Simulation summary

Formula  Symmetry  Theory  Result
GeO3Ti  #148  PET-MAD-S 1.6 (machine-learned potential)  unit cell volume (hexagonal axes, 30 atoms) 421.6 Å³; volume per atom 14.05 Å³
bismuth(V) fluoride (BiF5)  #87  r2SCAN+rVV10  unit cell volume 168.6 Å³; number of atoms in the cell 12